First-principles data

* junction between InP and InAs, strained to InP (001): HSE06 + SOC barrier height for electrons going from InP to InAs -0.485 eV, barrier height for holes going from InP to InAs -0.581 eV, computed Eg(InP) 1.384 eV, computed Eg(InAs) 0.319 eV; vs measured: the interface of InP with InAs: conduction band offset 0.5 eV (InP's edge is the higher)